First-principles data

MgPt2In (space group P4/mmm) by DFT-PBEsol => volume of the conventional unit cell 65.13 Å³, number of formula units Z 1